Simulation summary

crystal	symmetry	method	density [g/cm³]	experimental value
hexagonal Ge₂Sb₂Te₅	P3̄m1	r²SCAN+D4	6.31	density = 6.35 g/cm³ (trigonal, single crystal, X-ray density)